formula; space group; functional; result
MgCd3Zn2O6; P3m1, #156; DFT-r2SCAN; "cell volume 167.4 Å³; number of atoms in the cell 12"
CdZn4S2Te3; Cm, #8; PET-OMat-S (machine-learned potential); "cell volume 533.8 Å³; number of formula units Z 2; volume per atom 26.69 Å³"
LiVS3; Cm, #8; DFT-PBEsol; "cell volume 210.9 Å³; number of formula units Z 2"
InAs4Al2N7; R3m, #160; PET-OMAD-S (machine-learned potential); cell volume (hexagonal axes, Z = 3) 613.4 Å³
LiMg7Si3P; R3m; DFT-r2SCAN; cell volume (hexagonal axes, Z = 3) 739.4 Å³
Zn3InO4; I-42m, #121; SG4; "cell volume 209.4 Å³; number of formula units Z 2; volume per atom 13.09 Å³"
Mo2Si2O7; C2/m; r2SCAN+U; "cell volume 259.4 Å³; number of formula units Z 2; volume per atom 11.79 Å³"
WSeS; P-3m1, #164; r2SCAN+D3(BJ); "cell volume 230.5 Å³; number of atoms in the cell 12"
GaB3NP3; Pm, #6; MACE-MPA-0 (machine-learned potential); cell volume (Z = 1) 94.27 Å³
HgPdF6; R-3; r2SCAN+rVV10; "cell volume (hexagonal axes) 320.6 Å³; number of atoms in the cell 24; volume per atom 13.36 Å³"
beta-Ag2Te; -; DFT-PBEsol; "cell volume 274.4 Å³; number of formula units Z 4"
Mo3Cu; Immm; SG4; "cell volume (Z = 2) 116.7 Å³; volume per atom 14.59 Å³"
CuHf2N3; R-3m; DFT-r2SCAN; cell volume (hexagonal axes, 18 atoms) 231.8 Å³
NaLaNi; P-3m1, #164; DFT-r2SCAN; "cell volume 188.2 Å³; number of atoms in the cell 6; volume per atom 31.36 Å³"
MgZr; P63/mmc, #194; r2SCAN+rVV10; "cell volume 89.40 Å³; number of formula units Z 2; volume per atom 22.35 Å³"
scheelite-type KRuO4; -; DFT-PBEsol; "cell volume (24 atoms) 401.6 Å³; volume per atom 16.73 Å³"